r2SCAN meta-GGA run on NaSi2N3 (Cmc21) finished: specific heat cv at 298 K = 0.747 J/g·K
r2SCAN+rVV10 run on AuPS2 (Pm, No. 6) finished: specific heat cv at 298 K = 0.295 J/g·K
r2SCAN meta-GGA run on Mg2GaVO6 (R3) finished: specific heat cv at 298 K = 0.683 J/g·K
r2SCAN meta-GGA run on CdCN2 (R-3m) finished: specific heat cv at 298 K = 0.453 J/g·K
r2SCAN+rVV10 run on AgCSO3F3 (R-3, No. 148) finished: specific heat cv at 298 K = 0.582 J/g·K
r2SCAN meta-GGA run on Tb4Na5Si4O16F (I-4, No. 82) finished: specific heat cv at 298 K = 0.487 J/g·K
r2SCAN meta-GGA run on ordered Ga1.75Al0.25O3 (P-1, No. 2) finished: specific heat cv at 298 K = 0.507 J/g·K
r2SCAN meta-GGA run on Ga2Zn3Se6 (R3, No. 146) finished: specific heat cv at 298 K = 0.321 J/g·K
r2SCAN+rVV10 run on SnMgAsP (Cc, No. 9) finished: specific heat cv at 298 K = 0.364 J/g·K
r2SCAN+rVV10 run on In3AgP2Te2 (P-4m2, No. 115) finished: specific heat cv at 298 K = 0.244 J/g·K
r2SCAN+rVV10 run on WOBr4 (I4, No. 79) finished: specific heat cv at 298 K = 0.261 J/g·K
r2SCAN meta-GGA run on Ag5PO4Se (P4/nmm, No. 129) finished: specific heat cv at 298 K = 0.316 J/g·K
r2SCAN+rVV10 run on Hf2MnTl2Se6 (C2/m, No. 12) finished: specific heat cv at 298 K = 0.205 J/g·K
r2SCAN meta-GGA run on NaZr2P3O12 (R-3c, No. 167) finished: specific heat cv at 298 K = 0.609 J/g·K
r2SCAN+U run on Fe2(SO4)3 (R-3) finished: specific heat cv at 298 K = 0.675 J/g·K
r2SCAN+rVV10 run on Sn(SO4)2·2H2O (P21/c, No. 14) finished: specific heat cv at 298 K = 0.662 J/g·K